Within DFT-r2SCAN, Hf4RhCu [P4/mmm] is found to have a volume of the unit cell of 111.8 Å³, a number of atoms in the cell of 6 and a volume per atom of 18.64 Å³.
Within r2SCAN+D3(BJ)-ATM, LiNbO3-type ZnGeO3 [R3c] is found to have a volume of the unit cell (hexagonal axes) of 282.8 Å³ and a number of atoms in the cell of 30.
Within DFT-r2SCAN, PdNi3GeSi3 [#6] is found to have a volume of the unit cell (8 atoms) of 104.0 Å³.
WRu6Al5 [#65] was studied in MS-PBEl, where its volume of the unit cell (24 atoms) equals 326.0 Å³.
Within PET-OMat-S (machine-learned potential), TiMnTe8 [#89] is found to have a volume of the unit cell (Z = 1) of 303.7 Å³ and a volume per atom of 30.37 Å³.
V2PdAg [#12] was studied in DFT-HSE06, where its volume of the unit cell (8 atoms) equals 114.9 Å³.
CaHfIrAl [#216] was studied in vdW-DF3-opt1, where its volume of the unit cell equals 282.7 Å³ and its number of atoms in the cell equals 16.
Within DFT-PBEsol, VAgCd2 [#123] is found to have a volume of the unit cell (4 atoms) of 71.95 Å³.
Within vdW-DF-C09, CrPC [R-3m] is found to have a volume of the unit cell (hexagonal axes) of 191.9 Å³, a number of formula units Z of 6 and a volume per atom of 10.66 Å³.
Mg2P2O7·2H2O [#1] was studied in DFT-r2SCAN, where its volume of the unit cell (Z = 1) equals 151.0 Å³.
Within PET-MAD-S 1.6 (machine-learned potential), In4AlGa3N7P [#6] is found to have a volume of the unit cell of 226.6 Å³, a number of formula units Z of 1 and a volume per atom of 14.16 Å³.
millerite (NiS) [R3m] was studied in DFT-PBE, where its volume of the unit cell (hexagonal axes) equals 252.2 Å³ and its number of atoms in the cell equals 18.